Simulation summary

Q: What does LDA give for Ag3AuTeSe in R3?
A: The unit-cell volume (hexagonal axes) is 401.4 Å³ and the number of formula units Z is 3.